First-principles data

When Ge3(PO4)F3 (space group No. 1) is calculated with DFT-r2SCAN, the hull distance is 16 meV per atom, the cohesive energy of the solid is 4.64 eV per atom and the density ρ is 3.41 g/cm³.
When chalcopyrite silver aluminum sulfide (uniaxial strain ∥ [001]: -1%) is calculated with DFT-r2SCAN, the length of lattice vector a is 5.753 Å, the length of lattice vector c is 10.24 Å, the density ρ is 3.899 g/cm³, the mean NN distance is 2.335 Å, the minimum first-shell distance around S is 2.257 Å and the longest center-to-vertex distance in the S coordination polyhedron is 2.567 Å. When unstrained AgAlS2 (chalcopyrite, I-42d) is measured, a = 5.707, c = 10.28 Å (298 K) and the density is 3.94 g/cm³.